First-principles data

Q: What does r2SCAN meta-GGA give for NbCoGa₂ (P4/mmm) (uniaxial [100] strain of -3%, laterally clamped)?
A: The mean nearest-neighbor separation is 2.535 Å, the minimum first-shell distance around Nb is 2.806 Å and the largest Nb–ligand distance in the first coordination shell is 2.893 Å.

Task: estimate the r2SCAN+rVV10 result for Mg2In2Bi (P4/mbm).
Answer: In 5s electron count per atom (filled states) 1.4, occupied In 5s band center relative to the Fermi level -5.45 eV, In 5p electron count per atom (filled states) 2.6, occupied In 5p band center relative to the Fermi level -3.08 eV, Bi 6s electron count per atom (filled states) 1.9 and occupied Bi 6s band center relative to the Fermi level -10.81 eV

Task: estimate the r2SCAN+U result for NiCr₇O₁₂ (R3c).
Answer: plasma frequency ω_p 0.46 eV, root mean square (RMS) electron velocity on the Fermi surface 0.53 ×10⁵ m/s, ρλ 135 ×10⁻¹⁶ Ω m², ω_p,min 0.44 eV, highest plasma frequency ω_p in any direction 0.50 eV and product of resistivity and electron mean free path along the most favourable axis 116 ×10⁻¹⁶ Ω m²

Task: estimate the r2SCAN meta-GGA result for MgAg₁₄Ga (Amm2).
Answer: formation enthalpy -0.02 eV per atom

Task: estimate the r2SCAN meta-GGA result for Co₂MnAl (P4/mmm).
Answer: bulk modulus K 196 GPa

Task: estimate the PET-MAD-S 1.6 (machine-learned potential) result for Ga₇P₂As₂Sb₃ (I-4m2).
Answer: bulk modulus K 60 GPa

Q: What does r2SCAN+rVV10 shifted to the HSE06 gap give for Cs₂Zr₇CI₁₈ (R-3)?
A: The refractive index perpendicular to the c axis at 589 nm is 2.77 and the refractive index n_c at 589 nm is 2.73.

Q: What does r2SCAN with HSE06 band edges give for nitrogen substituting for tellurium in Nb₃Sb₂Te₅ (I-43m) (Wyckoff position 12d at (0.25, 0.5, 0)) (remark: further charges may be stable)?
A: The zero-phonon line for hole capture in charge state -1 is 0.81 eV, the Franck-Condon shift d_FC for capture of a hole by a center of charge -1 is 0.04 eV, the vertical emission energy for radiative hole capture by the -1 state is 0.77 eV and the PL FWHM (300 K, hole capture, initial charge -1) is 0.11 eV.

Task: estimate the evGW0 result for MgGa₂GeN₄ (Pmn2₁).
Answer: calculated band gap 4.16 eV

Q: What does r2SCAN meta-GGA give for Hf₆RuZn₅ (Cmmm)?
A: The bulk resistivity times mean free path along the axis where the product is largest is 101 ×10⁻¹⁶ Ω m².

Task: estimate the r2SCAN meta-GGA result for Sr3Ga8 (Immm).
Answer: average interband ε₂ between 800 and 2500 nm 25

Q: What does r2SCAN + SOC give for n-type conduction in CaSn₂O₃ (Pnma)?
A: The maximum S²σ/τ at 300 K is 4.0 ×10¹⁰ W/(m K² s), the maximum S²σ/τ at 600 K is 10 ×10¹⁰ W/(m K² s) and the maximum S²σ/τ at 900 K is 17 ×10¹⁰ W/(m K² s).

Q: What does r2SCAN+rVV10 give for RbK₃Na₂I₆ (C2/m)?
A: The main component V_zz of the EFG tensor at Rb is -1.46 ×10²¹ V/m², the EFG asymmetry parameter η at the Rb site is 0.44, the magnitude of e²qQ/h at the Rb site is 4.70 MHz, the highest nuclear quadrupole resonance frequency of rubidium is 2.43 MHz, the main component V_zz of the EFG tensor at Na is 0.097 ×10²¹ V/m² and the EFG asymmetry parameter η at the Na site is 0.63.

Task: estimate the r2SCAN meta-GGA result for CuInAl₄Se₈ (C2) (at T = 300 K).
Answer: lattice heat conductivity 5.2 W/(m K), k_L (no isotope scattering) 5.3 W/(m K), phonon thermal conductivity κ_ph in grains of size 100 nm 2.5 W/(m K), lattice contribution to the thermal diffusivity 3.4 mm²/s, C_V 1.53 MJ/(m³ K) and heat-capacity-weighted anharmonic linewidth-to-frequency ratio in percent 1.3

Task: estimate the r2SCAN meta-GGA result for LiBa₅Nb₄O₁₅ (R-3m).
Answer: maximum local magnetic moment 0.21 μB, μ_0M_s 0.03 T and spin polarization ratio at the Fermi energy (absolute value) 66 %

Q: What does r2SCAN meta-GGA give for Cr/a-ZrO₂ (remark: a learned potential made the glass; this method failed a lab check: effective work function on HfO₂)?
A: The Φ_m,eff is 4.08 eV.

Q: What does r2SCAN+rVV10 give for CsSbTe₂ (P2₁/c)?
A: The E_hull is 0.0 meV atom⁻¹, the E_coh per atom is 2.79 eV per atom, the mass density is 5.12 g/cm^3 and the DFT+SOC formation energy is -0.638 eV per atom.

Q: What does optB88-vdW give for a (001) slab of α-cristobalite SiO₂ (slab thickness = 7.0 Å)?
A: The surface electron affinity (EA) is 4.23 eV.
Experimentally, SiO2 (amorphous) has a surface electron affinity of 0.9 eV (300 K, approximate).

Q: What does r2SCAN shifted to the HSE06 gap give for BaBiIO₆ (P312)?
A: The refractive index perpendicular to the c axis at 589 nm is 2.04 and the refractive index n_c at 589 nm is 1.89.

Q: What does r2SCAN meta-GGA give for Sr₃Cu₂Fe₂O₅S₂ (I4/mmm)?
A: The m_e* (DOS) is 29 mₑ, the effective DOS N_c (T = 300 K) is 3.8e+21 per cm³, the CB1–CB2 separation within the CBM spin channel is 0.00 eV, the hole effective mass is 1.4 mₑ, the valence-band density-of-states effective mass is 4.0 mₑ and the effective density of states in the valence band at 300 K is 2e+20 per cm³.

Q: What does derived from HSE06, and from the study of self-trapping (r2SCAN+rVV10, with the carrier's self-interaction removed) give for K2CaSnCl6 (P21/c)?
A: The calculated E_g − STH level depth is 2.37 eV.

Q: What does r2SCAN + SOC give for Ba2Ca2BiSbS (I4mm) (remark: The undoped crystal's own electrons and holes change the coefficient by 10 μV/K or more up to 10¹⁸ per cm³ at 600 K and up to 10¹⁹ at 900 K, and the second set's often at heavier doping and lower temperature too. Those values hang on the gap, and on giving electrons and holes the same relaxation time. r2SCAN usually makes a gap too narrow. HSE06 gives these bands a gap of 0.56 eV)?
A: The undoped a-axis Seebeck coefficient at 300 K is 23 μV K⁻¹, the undoped a-axis Seebeck coefficient at 600 K is -24 μV K⁻¹, the undoped a-axis Seebeck coefficient at 900 K is -39 μV K⁻¹, the Seebeck coefficient along c at zero doping and T = 300 K is -597 μV K⁻¹, the Seebeck coefficient along c at zero doping and T = 600 K is -128 μV K⁻¹ and the Seebeck coefficient along c at zero doping and T = 900 K is 51 μV K⁻¹.

Q: What does r2SCAN+D3 give for amorphous Sb24Te76 (remark: a learned potential made the glass)?
A: The E_form is 0.035 eV per atom.

Q: What does DFT (PBEsol) give for Mo2O3 (R-3c) (+1% uniaxial strain along [11-20]) (remark: without LO-TO splitting)?
A: The maximum zone-center phonon frequency (no LO-TO splitting) is 721 cm^-1.

Task: estimate the HSE06 hybrid DFT result for Ti3Au4Sn4 (I-42m).
Answer: calculated lowest direct bandgap 1.11 eV, calculated band gap with SOC 0.61 eV and calculated minimum direct band gap with spin-orbit coupling 1.05 eV

Task: estimate the r2SCAN meta-GGA result for Nb2AlC MAX phase (P63/mmc).
Answer: average Nb Bader charge 1.06 e, average Al Bader charge -0.28 e and average C Bader charge -1.84 e

Q: What does r2SCAN meta-GGA give for Pd₄CuAu₃ (I4/mmm)?
A: The real part of the relative permittivity at 633 nm is -8.4 and the imaginary part of the dielectric function at 633 nm is 16.

Task: estimate the rVV10 result for ordered GeS₀.₅Te₁.₅ (Cm) (biaxially strained by +0.8% in the (001) plane) (remark: doubtful: a label or description may not fit the structure that was computed; without LO-TO splitting).
Answer: maximum zone-center phonon frequency (no LO-TO splitting) 339 cm^-1

Task: estimate the r2SCAN+rVV10 with HSE06 band edges result for Mg on Al's site in CuCdAlTe3 (Cm) (in the growth that favours it most) (remark: further charges may be stable).
Answer: energy of defect formation with the Fermi level at the gap centre -0.12 eV

Q: What does r2SCAN+rVV10 give for TaNi₂Se₂S (P2₁/m)?
A: The formation enthalpy is -0.66 eV per atom.

Task: estimate the HSE06+D3 result for a 2D slab of P₂S₃ (Pmn2₁) (1-layer).
Answer: energy of cleavage 0.14 J/m^2

Task: estimate the r2SCAN meta-GGA result for a neutral vacant fluorine site in LaSF (P4/nmm) (fluorine chemical potential at its upper limit).
Answer: energy of formation 5.92 eV